Simulation summary

formula  symmetry  system  method  remark  result
intermetallic Cu7Al3(1 1 0) slab  C2/m  film 14.3 angstroms in thickness  rMS-RPBEl  doubtful: the cells may differ in a second way, such as a distortion that only some of them made, so their differences needn't come from the stated change  work function Φ 4.47 eV
CoF3 (cobalt fluoride)  Cmmm  -  r2SCAN+U  -  shear elastic modulus 51 GPa; elastic modulus 133 GPa
Ag2MgTiSe4 (silver magnesium titanium selenide)  I-4  -  r2SCAN  -  powder d_eff 61.0 pm/V; d_max for E(2ω) ∥ E(ω) 83.3 pm/V; nonlinear optical Miller delta δM 0.230 pm/V
intermetallic ZrCoCuIn  F-43m  -  r2SCAN  -  unscreened free-electron (Drude) plasma energy 2.28 eV; lowest plasmon frequency 14.13 eV; solar absorptance at zero transmittance 48 %; visible light transmission (VLT) through a 10 nm film 29 %; average interband ε₂ between 800 and 2500 nm 37
RhNiCu  P3m1  -  MACE-MPA-0 (machine-learned potential)  -  K0 184 GPa
BaCd2WN4 (barium cadmium tungsten nitride)  I-42m  -  r2SCAN  -  computed VBM–CBM gap 1.42 eV
CaHgSn  P63mc  electrons  r2SCAN with spin–orbit coupling  The undoped crystal's own electrons and holes change the coefficient by 10 μV/K or more up to 10²¹ per cm³ at 300 K, up to 10²¹ at 600 K and up to 10²¹ at 900 K, and the second set's often at heavier doping and lower temperature too. Those values hang on the overlap, and on giving electrons and holes the same relaxation time. r2SCAN can close a real gap. HSE06 gives these bands no gap  Seebeck coefficient S at T = 300 K and doping concentration 1e+18 cm⁻³ -43 uV/K; Seebeck coefficient S at T = 300 K and doping concentration 1e+19 cm⁻³ -44 uV/K; Seebeck coefficient S at T = 300 K and doping concentration 1e+20 cm⁻³ -51 uV/K; Seebeck coefficient S at T = 300 K and doping concentration 1e+21 cm⁻³ -40 uV/K
alphaII-VO(PO4)  -  -  r2SCAN+rVV10  -  vanadium 3d occupation number per atom 2.9; centroid of the occupied V 3d PDOS (E_VBM = 0) -3.57 eV; phosphorus 3p occupation number per atom 1.0; centroid of the occupied P 3p PDOS (E_VBM = 0) -5.20 eV; oxygen 2p occupation number per atom 4.9; centroid of the occupied O 2p PDOS (E_VBM = 0) -2.75 eV
ScPt2Zn2Ga2  R-3m  -  r2SCAN  -  reflectance at 450 nm 49 %; reflectance at 550 nm 51 %; reflectance at 633 nm 51 %; reflectance at 650 nm 51 %
Ba2CrO4  Pnma  (101) surface, ending in 2 O over Ba  r2SCAN+U  -  atom-projected moment m of the Cr atoms closest to the surface 1.47 Bohr magnetons
AlB2N3  Imm2  -  LDA  -  computed VBM–CBM gap 3.03 eV
orthorhombic perovskite CaZrS3  -  antisite zirconium on the calcium sublattice (Zr_{Ca}), at the defect's most favorable μ limit  r2SCAN with HSE06 band edges  further charges may be stable  formation energy ΔEf with the Fermi level at the center of the bandgap -0.91 eV